Simulation summary

r2SCAN+rVV10 with HSE06 band edges gives magnesium replacing beryllium in SiS2-type beryllium chloride (under the most favorable growth conditions for the defect) a formation energy at the VBM for charge state +1 of -0.42 eV, a formation energy at the VBM for charge state 0 of 0.76 eV, a formation energy at the VBM for charge state -1 of 8.30 eV and a formation energy at the VBM for charge state -2 of 16.55 eV.
r2SCAN meta-GGA predicts that Na2Zn2Si2O7 (Ama2) (remark: without LO-TO splitting) has a highest optical phonon frequency at Γ of 1022 cm^-1.
r2SCAN shifted to the HSE06 gap gives Lu3RuO7 (Amm2) a computed offset of the absorption onset above the band gap of 0.06 eV, a direct optical absorption onset E_onset at 10 μm⁻¹ of 2.94 eV, a coefficient of direct absorption for 589 nm light of 0.00 per μm and an ideal solar cell efficiency η (thickness L = 0.5 μm, direct absorption) of 12.5 %.
r2SCAN+rVV10 predicts that Fm-3m La(110) on Cmc21 BaMgF4(010) (remark: this method failed a lab check: work of separation) has a work per unit area to separate the interface into two free surfaces of 0.76 J/m2.
vdW-DF-cx+U predicts that EuSn2 (P-3m1) has a mean density of states in a window of roughly ±0.4 eV centred on EF of 0.197 states/eV per atom, a spin polarization near the Fermi level of 17.72 % and a largest on-site spin moment of 6.751 μ_B.
HSE06 + SOC predicts that holes in tetragonal lanthanum vanadate has a S (900 K, doping 1e+18 cm⁻³) of 862 uV/K, a S (900 K, doping 1e+19 cm⁻³) of 664 uV/K, a S (900 K, doping 1e+20 cm⁻³) of 466 uV/K and a S (900 K, doping 1e+21 cm⁻³) of 268 uV/K.
r2SCAN meta-GGA predicts that K2SrP4O12 (I-4) has a largest electro-optic tensor element rij of 0.94 pm/V, a maximum n³r of 3.35 pm/V and a highest n³r normalized by the relative permittivity in the field direction of 0.56 pm/V.
r2SCAN meta-GGA predicts that Pt12Ga3Si (P4/mmm) has a bare Drude plasma energy of 3.28 eV, a lowest of the three principal unscreened plasma energies of 3.22 eV, a first (lowest) plasmon energy of 21.24 eV, a solar absorptance of an opaque sample of 41 %, a luminous transmittance of a 10 nm thick film of 9 % and a spectral width of the hyperbolic regime of 0.00 eV.
r2SCAN+U gives TlNpTiCl6 (P-31c) a largest spin magnetic moment in an atom-centered sphere of 3.70 μ_B.
r2SCAN+U predicts that DyFeGe2O7 (C2/m) has an enthalpy of formation of -2.37 eV atom⁻¹.
r2SCAN meta-GGA gives AmI2·2H2O (C2/c) a spontaneous magnetization of 0.51 T.
HSE06 hybrid DFT gives CsInCl4 (I41/a) a computed smallest direct gap of 5.28 eV and a computed band gap including spin-orbit coupling of 5.26 eV.
r2SCAN+rVV10 predicts that Mg3ZnTe4 (Pmm2) has an atomic volume of 32.0 Å³ per atom.
HSE06 + SOC predicts that holes in Mg3Ga2S6 (R3) has a maximum PF/τ at 300 K of 12 ×10¹⁰ W/(m K² s), a maximum PF/τ at 600 K of 19 ×10¹⁰ W/(m K² s) and a maximum PF/τ at 900 K of 21 ×10¹⁰ W/(m K² s).
r2SCAN meta-GGA predicts that Sc on Al's site next to a vacancy of Al in wurtzite AlN (P63mc) (remark: Sc_Al–v_Al can rearrange into a lower defect) has an E(d = 4.37 Å) − E(nearest pair) for q = -3 (lowest found) of 0.30 eV.
r2SCAN with HSE06 band edges predicts that the tellurium self-interstitial in Zn3TeS2 (Cc) (under the most favorable growth conditions for the defect) has a formation energy at the VBM for charge state +2 of 2.35 eV, a formation energy at the VBM for charge state +1 of 2.66 eV and a formation energy at the VBM for charge state 0 of 3.22 eV.
r2SCAN meta-GGA predicts that YRhIrIn (F-43m) has an ε′(633 nm) of -3.0 and an Im(ε) at 633 nm of 14.
r2SCAN meta-GGA predicts that Sr2PdPt2 (Immm) has a room-temperature resistivity of 23.0 micro-ohm cm.
r2SCAN meta-GGA gives Pr2ZnGeO6 (R-3) an enthalpy of formation of -2.74 eV atom⁻¹.
r2SCAN+rVV10 gives CsScGeS3 (P21/m) an average atomic basin volume of cesium from Bader analysis of 35.7 Å3, an average atomic basin volume of scandium from Bader analysis of 10.1 Å3, an average atomic basin volume of germanium from Bader analysis of 17.4 Å3 and an average atomic basin volume of sulfur from Bader analysis of 30.8 Å3.
r2SCAN meta-GGA predicts that monoclinic barium disilicate has a conduction-band density of states effective mass of 0.48 m_e, a hole DOS mass of 6.22 m_e, a minimum energy separation to the next conduction band for states near the CBM of 0.72 eV, an electron effective mass in the lightest direction of 0.48 m_e, an effective electron mass mn* in the direction of largest mass of 0.51 m_e and an abs(Ec↑ − Ec↓) of 0.00 eV.
optPBE-vdW predicts that VPt2Se4Te2 (C2/m) has a computed Eg of 0.00 eV.
PBE0 gives a pair made of fluorine replacing oxygen and an interstitial hydrogen atom in θ-alumina (C2/m) a (2+/0) transition level above the valence band of 4.03 eV and a (0/2-) transition level above the valence band of 6.93 eV.
rVV10 predicts that a sheet of AuHS (Aem2) (1-layer slab) has a cleavage energy Ecl of 0.43 J/m2.